First-principles data

Formula, Symmetry, Method, Unit cell volume [Å³], Number of formula units Z
Fe₁₄ZnGe, "Cmmm, orthorhombic", r2SCAN, 382.4, 2